DFT results

r²SCAN+U run on Ba2Sr2HgMn2O9 in P321 (remark: the magnetic order is undecided) finished: net moment per formula unit = 0.00 μB